Computed values

CaPu₄O₁₂ [C2/m, #12] was studied in r2SCAN+U, where its total spin moment equals 10.00 μB per formula unit.